Simulation summary

At the DFT (r2SCAN) level, O1 Sc3 Sn1 (P4/mbm, no. 127) shows a Sc 3d orbital occupancy per atom of 1.9, a Sc 3d-band center vs. EF (occupied states) of -2.08 eV, a Sn 5s orbital occupancy per atom of 1.4, a Sn 5s-band center vs. EF (occupied states) of -8.30 eV, a Sn 5p orbital occupancy per atom of 3.4 and a Sn 5p-band center vs. EF (occupied states) of -2.92 eV.